When LiI (cubic, Fm-3m) is measured, the formation enthalpy is -270.3 kJ/mol (298 K). We ran DFT (PBEsol) on LiI (lithium iodide) (space group P63/mmc, #194) and found that its formation energy from the elements is -1.4 eV per atom.

When La3O4Br (space group R-3m, #166) is calculated with r2SCAN, of the electrons alone, at long wavelengths, the refractive index is 2.022 and the double refraction is 0.024.

As measured, Ag3PO4 (P-43n) has a formation enthalpy of -988.31 kJ/mol. When Ag3PO4 (trisilver phosphate) (space group P63mc, #186) is calculated with DFT (r2SCAN), the formation energy from the elements is -1.2 eV per atom.

When BeZn2S3 (space group P3m1, #156) ((10-10) biaxial strain, ε = +2%) is calculated with DFT (PBEsol), the minimum optical phonon frequency ω_min at the Γ point (imaginary modes negative) is 68.06 cm^-1, the orientation-averaged phonon thermal conductivity at room temperature is 18.23 W/mK, the lattice thermal conductivity perpendicular to the c axis at room temperature is 19.08 W/mK, the κ_L along the c axis at room temperature is 16.52 W/mK and the orientation-averaged phonon thermal conductivity at room temperature for isotopically pure material is 19.21 W/mK.